First-principles data

Task: estimate the r2SCAN result for Ta3Nb6Pt [P21/m].
Answer: states at the Fermi level 0.86 per eV per atom

Task: estimate the r2SCAN result for Ni$_5$BaAs$_2$ [Immm].
Answer: states at the Fermi level 0.72 per eV per atom